Computed values

La2Pd4SnP3 [P-4m2, #115] by r²SCAN → volume of the unit cell (10 atoms) 191.1 Å³
B1 CdS by GGA-PBE → unit cell volume (8 atoms) 165.1 Å³
Sc2MoC2Cl [P63/mmc, #194] by r²SCAN → unit-cell volume (12 atoms) 162.5 Å³
CsRb2TcCl8 [P2/m] by r²SCAN+rVV10 → volume of the conventional unit cell 346.9 Å³, number of formula units Z 1, volume per atom 28.91 Å³
SnSe2O6 [P21/c, #14] by PET-OMat-S (machine-learned potential) → unit cell volume (Z = 2) 316.3 Å³, volume per atom 17.57 Å³
In2Al2N3P [Cm, #8] by HISS+SOC → cell volume (Z = 2) 236.0 Å³
NbSiC [P4/nmm, #129] by optB86b-vdW → conventional cell volume 72.56 Å³, number of atoms in the cell 6
YSe [Immm, #71] by GGA-PBEsol → unit cell volume (Z = 2) 92.10 Å³, volume per atom 23.03 Å³